Calculated properties

When ZnAgCdPt (No. 99) is calculated with r²SCAN, the ρ_0 × λ (∥ c) is 10.69 10⁻¹⁶ Ω m². When NiCuP (No. 129) is calculated with r²SCAN, the ρ_0 × λ (∥ c) is 9.137 10⁻¹⁶ Ω m².